Simulation summary

RbTlGeO2S (P-1) / r2SCAN shifted to the HSE06 gap / static refractive index n(0) 2.04 / high-frequency dielectric constant 4.15 / refractive index at 589 nm 2.13 / long-wavelength birefringence 0.067 / Δn at 589 nm 0.111 / constringence 14
Zn3Te2Se (Cc) / r2SCAN+rVV10 shifted to the HSE06 gap / static refractive index n(0) 2.66 / high-frequency dielectric constant 7.08 / refractive index at 589 nm 2.92 / long-wavelength birefringence 0.003 / Δn at 589 nm 0.013 / direct absorption edge (α = 1 μm⁻¹) 2.30 eV